DFT results

Task: estimate the AMSET without the carriers' screening of phonons (r2SCAN's bands fitted to HSE06's, with spin-orbit coupling) result for Na2MgSi in P63/mmc, #194 (temperature: 600, bands: hse06, carriers: holes, doping: 19).
Answer: Seebeck coefficient with 10¹⁹ holes per cm³ at 600 K by AMSET 343 μV/K, peak power factor with holes at 600 K by AMSET 46.0 μW/(cm K²), peak power factor with holes at 600 K by AMSET along the best axis 68.3 μW/(cm K²), ratio of the best axis's peak power factor with holes at 600 K by AMSET to the worst axis's at that doping 46.0 and peak figure of merit with holes at 600 K for an assumed lattice 1.45